Calculated properties

DFT (PBE) gives trigonal Al₂YScO₆ in P-3m1, no. 164 a volume of the conventional unit cell of 113.0 Å³, a number of formula units Z of 1 and a volume per atom of 11.30 Å³.